First-principles data

formula  space group  functional  largest spin moment on one atom [μB]
NiVO4  C2/c  BLYP  0.744